First-principles data

double perovskite Ca2CrSbO6, neutral V_Cr, Cr-rich | r²SCAN+U | defect formation enthalpy ΔH_f: 8.38 eV
ScBiSe [P4/nmm, no. 129], neutral H_i, supercell size: 24 atoms, reference: pure elements | AM05 (remark: doubtful: it includes the strain energy of another functional's geometry) | defect formation enthalpy ΔH_f: 0.29 eV
sodium manganese silicate (Na2MnSiO4) [Pc, no. 7], neutral V_Na (site 2 of 2), supercell size: 32 atoms, reference: pure elements | GGA-PBEsol | defect formation enthalpy ΔH_f: 2.35 eV
tribarium silicate (Ba3SiO5) [I4/mcm, no. 140], neutral V_Si, Si-rich | r2SCAN meta-GGA | defect formation enthalpy ΔH_f: 12.99 eV
ZrIrIn5 [P4/mmm, no. 123], neutral V_Zr, supercell size: 28 atoms, reference: pure elements | HSE06 hybrid DFT (remark: doubtful: it includes the strain energy of another functional's geometry) | defect formation enthalpy ΔH_f: 0.46 eV
TiTaAl4 [Cmcm, no. 63], neutral H_i, supercell size: 36 atoms, reference: pure elements | MS-PBEl (remark: doubtful: it includes the strain energy of another functional's geometry) | defect formation enthalpy ΔH_f: 0.61 eV
Y4Ru3Au [P4/mmm], neutral Y vacancy, site 2g at 0 0 0.36, Y-rich | r2SCAN meta-GGA (remark: ends as Ru on Y's site beside a vacancy of Ru) | defect formation enthalpy ΔH_f: 3.30 eV
ordered Ge0.8Si0.2 [C2/m, no. 12], neutral Ge_Si, supercell size: 30 atoms, chemical potential limit: Si-rich | GGA-PBEsol | defect formation enthalpy ΔH_f: -0.04 eV
KTiS2 [R3m, no. 160], neutral V_K, supercell size: 28 atoms, reference: pure elements | vdW-DF3-opt1 (remark: doubtful: it includes the strain energy of another functional's geometry) | defect formation enthalpy ΔH_f: 0.99 eV
Pt3Ag [C2/m, no. 12], neutral O_i, supercell size: 36 atoms, chemical potential limit: Ag-rich | HSE06 hybrid DFT (remark: doubtful: it includes the strain energy of another functional's geometry) | defect formation enthalpy ΔH_f: 1.63 eV
AgGa6 [P4/mmm], neutral Ga vacancy (8-fold site), 28-atom cell, Ga-rich | r2SCAN meta-GGA (remark: doubtful) | defect formation enthalpy ΔH_f: 0.33 eV
orthorhombic lithium borohydride, neutral V_Li, Li-rich | r2SCAN meta-GGA | defect formation enthalpy ΔH_f: 4.53 eV